{"compound": "La2CdCuSi2", "space_group": "P-6m2", "method": "DFT-LDA", "E_form [eV atom⁻¹]": -0.55}
{"compound": "double perovskite CuBiCs2Br6", "method": "r2SCAN+rVV10", "E_form [eV atom⁻¹]": -1.27}
{"compound": "SnCuAu2Sr", "space_group": "I-4m2, #119", "method": "HSE06 hybrid DFT", "E_form [eV atom⁻¹]": -0.44}
{"compound": "Cs3GaF7", "space_group": "P4/mbm", "method": "r2SCAN meta-GGA", "E_form [eV atom⁻¹]": -2.73}
{"compound": "ZnNi5Sc4", "space_group": "P4/mmm, #123", "method": "r2SCAN meta-GGA", "E_form [eV atom⁻¹]": -0.43}
{"compound": "AlPdCl6", "space_group": "P-1, #2", "method": "r2SCAN meta-GGA", "E_form [eV atom⁻¹]": -1.02}
{"compound": "OsLa6I10", "space_group": "P-1, #2", "method": "r2SCAN+rVV10", "E_form [eV atom⁻¹]": -1.52}
{"compound": "Ga2CuAsS2", "space_group": "I-4m2, #119", "method": "N12", "E_form [eV atom⁻¹]": -0.45}